Simulation summary

## Mg5AgZn4 (P4/mmm)
r2SCAN meta-GGA results
plasma frequency: 7.46 eV
r.m.s. Fermi speed: 11.5 ×10⁵ m/s
interconnect figure of merit ρλ: 10.8 ×10⁻¹⁶ Ω m²
lowest plasma frequency ωp: 6.75 eV
highest plasma frequency ωp in any direction: 7.79 eV
resistivity–mean free path product along the best axis: 9.96 ×10⁻¹⁶ Ω m²

## ScCrMn (I212121)
r2SCAN meta-GGA results
plasma frequency: 1.15 eV
r.m.s. Fermi speed: 1.60 ×10⁵ m/s
interconnect figure of merit ρλ: 66.1 ×10⁻¹⁶ Ω m²
lowest plasma frequency ωp: 1.01 eV
highest plasma frequency ωp in any direction: 1.35 eV
resistivity–mean free path product along the best axis: 54.6 ×10⁻¹⁶ Ω m²

## Hf5Co2Ir (I4/mcm)
r2SCAN meta-GGA results
plasma frequency: 2.43 eV
r.m.s. Fermi speed: 2.37 ×10⁵ m/s
interconnect figure of merit ρλ: 20.9 ×10⁻¹⁶ Ω m²
lowest plasma frequency ωp: 2.39 eV
highest plasma frequency ωp in any direction: 2.53 eV
resistivity–mean free path product along the best axis: 20.1 ×10⁻¹⁶ Ω m²

## MnOAt2 (C2/m)
r2SCAN+U+rVV10 results
plasma frequency: 4.21 eV
r.m.s. Fermi speed: 11.6 ×10⁵ m/s
interconnect figure of merit ρλ: 33.1 ×10⁻¹⁶ Ω m²
lowest plasma frequency ωp: 0.22 eV
highest plasma frequency ωp in any direction: 7.28 eV
resistivity–mean free path product along the best axis: 11.1 ×10⁻¹⁶ Ω m²

## TiNb6Mo3 (P21/m)
r2SCAN meta-GGA results
plasma frequency: 4.23 eV
r.m.s. Fermi speed: 3.54 ×10⁵ m/s
interconnect figure of merit ρλ: 11.1 ×10⁻¹⁶ Ω m²
lowest plasma frequency ωp: 4.09 eV
highest plasma frequency ωp in any direction: 4.35 eV
resistivity–mean free path product along the best axis: 10.5 ×10⁻¹⁶ Ω m²

## Ni2PdTe4 (Fd-3m)
r2SCAN meta-GGA results
plasma frequency: 3.63 eV
r.m.s. Fermi speed: 4.73 ×10⁵ m/s
interconnect figure of merit ρλ: 19.8 ×10⁻¹⁶ Ω m²
transport spin polarization Pt: 13 %

## cubic perovskite SrPdH3
r2SCAN meta-GGA results
plasma frequency: 5.64 eV
r.m.s. Fermi speed: 10.3 ×10⁵ m/s
interconnect figure of merit ρλ: 15.9 ×10⁻¹⁶ Ω m²

## Sr3Zn3Ga8 (C2/m)
r2SCAN meta-GGA results
plasma frequency: 4.44 eV
r.m.s. Fermi speed: 6.65 ×10⁵ m/s
interconnect figure of merit ρλ: 17.9 ×10⁻¹⁶ Ω m²
lowest plasma frequency ωp: 3.62 eV
highest plasma frequency ωp in any direction: 5.00 eV
resistivity–mean free path product along the best axis: 14.3 ×10⁻¹⁶ Ω m²

## Ca2NiRhGe4 (Amm2)
r2SCAN meta-GGA results
plasma frequency: 4.66 eV
r.m.s. Fermi speed: 6.45 ×10⁵ m/s
interconnect figure of merit ρλ: 15.1 ×10⁻¹⁶ Ω m²
lowest plasma frequency ωp: 3.93 eV
highest plasma frequency ωp in any direction: 5.13 eV
resistivity–mean free path product along the best axis: 13.3 ×10⁻¹⁶ Ω m²

## YRhPt2Si2 (P-3m1)
r2SCAN meta-GGA results
plasma frequency: 5.18 eV
r.m.s. Fermi speed: 7.39 ×10⁵ m/s
interconnect figure of merit ρλ: 14.6 ×10⁻¹⁶ Ω m²
lowest plasma frequency ωp: 2.16 eV
highest plasma frequency ωp in any direction: 6.15 eV
resistivity–mean free path product along the best axis: 10.6 ×10⁻¹⁶ Ω m²

## MgHfRuRh (F-43m)
r2SCAN meta-GGA results
plasma frequency: 5.85 eV
r.m.s. Fermi speed: 6.11 ×10⁵ m/s
interconnect figure of merit ρλ: 9.24 ×10⁻¹⁶ Ω m²

## GdY2Mg3Ru2Pt (Amm2)
r2SCAN meta-GGA results
plasma frequency: 2.39 eV
r.m.s. Fermi speed: 4.01 ×10⁵ m/s
interconnect figure of merit ρλ: 39.3 ×10⁻¹⁶ Ω m²
lowest plasma frequency ωp: 1.57 eV
highest plasma frequency ωp in any direction: 3.38 eV
resistivity–mean free path product along the best axis: 21.9 ×10⁻¹⁶ Ω m²

## Hf2NbSe6 (C2/m)
r2SCAN+rVV10 results
plasma frequency: 2.12 eV
r.m.s. Fermi speed: 3.42 ×10⁵ m/s
interconnect figure of merit ρλ: 41.9 ×10⁻¹⁶ Ω m²
lowest plasma frequency ωp: 0.68 eV
highest plasma frequency ωp in any direction: 3.15 eV
resistivity–mean free path product along the best axis: 22.4 ×10⁻¹⁶ Ω m²

## Sc3Ru2Zn (P4/mmm)
r2SCAN meta-GGA results
plasma frequency: 5.57 eV
r.m.s. Fermi speed: 5.72 ×10⁵ m/s
interconnect figure of merit ρλ: 9.60 ×10⁻¹⁶ Ω m²
lowest plasma frequency ωp: 5.55 eV
highest plasma frequency ωp in any direction: 5.61 eV
resistivity–mean free path product along the best axis: 9.13 ×10⁻¹⁶ Ω m²

## Ag5ZnGa2 (Pbam)
r2SCAN meta-GGA results
plasma frequency: 7.68 eV
r.m.s. Fermi speed: 11.4 ×10⁵ m/s
interconnect figure of merit ρλ: 9.80 ×10⁻¹⁶ Ω m²
lowest plasma frequency ωp: 7.59 eV
highest plasma frequency ωp in any direction: 7.79 eV
resistivity–mean free path product along the best axis: 9.39 ×10⁻¹⁶ Ω m²

## RhAuZn4 (Immm)
r2SCAN meta-GGA results
plasma frequency: 5.11 eV
r.m.s. Fermi speed: 7.68 ×10⁵ m/s
interconnect figure of merit ρλ: 15.3 ×10⁻¹⁶ Ω m²
lowest plasma frequency ωp: 4.13 eV
highest plasma frequency ωp in any direction: 6.48 eV
resistivity–mean free path product along the best axis: 9.35 ×10⁻¹⁶ Ω m²